DFT results

W7Co (Im-3m)
functional: LAK
remark: doubtful
unit cell volume: 256.4 Å³
number of atoms in the cell: 16
volume per atom: 16.03 Å³

KCrF₃ (P4/mmm)
functional: r2SCAN+U
unit cell volume (5 atoms): 72.60 Å³
volume per atom: 14.52 Å³

Nb₆TiPt (Pm3̄)
functional: r2SCAN meta-GGA
cell volume (8 atoms): 141.0 Å³
volume per atom: 17.62 Å³

LaV3O9 (C2221)
functional: r2SCAN meta-GGA
conventional cell volume: 840.3 Å³
number of formula units Z: 4